[rVV10] CTe2 (Pa-3): hole eff. mass (directional harmonic avg.) = 0.594 m0, shear modulus (VRH average) = 3.34 GPa, E_VRH = 9.06 GPa, elastic stiffness c11 = 14.35 GPa, elastic stiffness c12 = 8.66 GPa
[r²SCAN] Am-Pd compound AmPd2 (Fd-3m): main component V_zz of the EFG tensor at Am = 0.00 ×10²¹ V/m², main component V_zz of the EFG tensor at Pd = -12.1 ×10²¹ V/m², electric field gradient asymmetry η at the palladium nucleus = 0.00, magnitude of the Pd quadrupole coupling constant = 193 MHz, max. NQR freq. (Pd) = 57.9 MHz